At the r²SCAN level, Tl<sub>2</sub>TeCl<sub>6</sub> (space group Fm-3m) shows a unit cell volume (36 atoms) of 1046 Å³.

According to PET-OMAD-S (machine-learned potential), CdSbP (space group C2) has a unit-cell volume (12 atoms) of 309.7 Å³ and a volume per atom of 25.81 Å³.

At the HSE06 level, Co<sub>2</sub>RuSn (space group Fm-3m) shows a volume of the unit cell (16 atoms) of 230.4 Å³ and a volume per atom of 14.40 Å³.

According to r2SCAN+U, cesium chromium trichloride (space group Cc) has a volume of the conventional unit cell (40 atoms) of 1109 Å³.

At the LDA level, β-MgPd<sub>3</sub> shows a unit cell volume of 57.91 Å³ and a number of formula units Z of 1.

According to HSE06, V<sub>2</sub>Ni<sub>3</sub>Pd (space group Pmm2) has a unit cell volume (6 atoms) of 71.00 Å³.

At the r²SCAN level, Ti<sub>2</sub>InN (space group R3m) shows a cell volume V (hexagonal axes) of 171.8 Å³, a number of atoms in the cell of 12 and a volume per atom of 14.31 Å³.

At the r²SCAN level, vanadium dioxide (space group C2/m) shows a unit cell volume (Z = 6) of 184.4 Å³.

According to optB88-vdW, Ge3Sb4 (space group Fd-3m) has a unit-cell volume of 1717 Å³, a number of atoms in the cell of 56 and a volume per atom of 30.66 Å³.

At the LDA level, ferrous chloride (space group P4<sub>2</sub>/mnm) (remark: not the ground state) shows a conventional cell volume (Z = 2) of 112.6 Å³ and a volume per atom of 18.77 Å³.

At the r²SCAN level, LaCu (space group Pnma) shows a unit cell volume (8 atoms) of 197.0 Å³.

According to GGA-PBEsol, Cd<sub>3</sub>Mg<sub>3</sub>S<sub>4</sub>Se<sub>2</sub> (space group P3m1) has a cell volume (12 atoms) of 298.2 Å³.

According to PBE+D3(BJ), TaVSe<sub>5</sub> (space group Pm) has a volume of the conventional unit cell (7 atoms) of 191.6 Å³.

At the MACE-MPA-0 (machine-learned potential) level, V<sub>6</sub>MnCo (space group Cmmm) shows a unit-cell volume of 606.8 Å³ and a number of atoms in the cell of 48.

According to r2SCAN+rVV10, Hg2CdTe3 (space group Cmc21) has a unit cell volume of 833.3 Å³ and a number of formula units Z of 4.

According to r²SCAN, NaLi5B2N4 (space group P-1) has a unit cell volume of 245.3 Å³ and a number of atoms in the cell of 24.